- PdCu2 (I4/mmm): r²SCAN stiffness coefficient c11 186 GPa, stiffness coefficient c12 156 GPa, stiffness coefficient c13 167 GPa, stiffness coefficient c33 185 GPa, stiffness coefficient c44 105 GPa, stiffness coefficient c66 107 GPa
- tetragonal GaSnSe2 (I4/mcm): r2SCAN+rVV10 wavelength of the reflectance dip 480 nm, reflectance at the dip 29 %
- trigonal Zr8C3Sb2N3 (P-3m1): r²SCAN CIELAB lightness 80, colour parameter a* -2, yellowness (b*) 12, CIELAB chroma C* 13
- amorphous As28Sb32S40: r2SCAN+rVV10 (remark: a learned potential made the glass; its conductivities tend to be high) Cahill–Pohl κ_min at 300 K 0.32 W/m-K, Cahill-Pohl minimum thermal conductivity at high temperature 0.33 W/m-K, longitudinal elastic wave speed 2.57 km s⁻¹, shear sound velocity 1.38 km s⁻¹
- cubic TiRuIrAl (F-43m): rev-vdW-DF2 Poisson's ratio (Hill) 0.252, isotropic aggregate VP 6.204 km s⁻¹, polycrystalline shear wave velocity 3.571 km s⁻¹, Debye temperature derived from elastic moduli 489.7 K
- trigonal BeCdHgS3 (P3m1): WC directionally averaged hole effective mass (harmonic mean) 0.313 m0
- monoclinic CuTeSeCl (P21/c): r2SCAN+rVV10 average phonon frequency of the Cu atoms 123 cm⁻¹, average phonon frequency of the Te atoms 113 cm⁻¹, average phonon frequency of the Se atoms 145 cm⁻¹, average phonon frequency of the Cl atoms 162 cm⁻¹
- monoclinic MgTi5N6 (C2/m): r²SCAN crystal density 5.07 g/cc, signed distance to the hull of all other phases (positive above) -8 meV/atom, E_coh 6.32 eV per atom, D(EF) 0.34 per eV per atom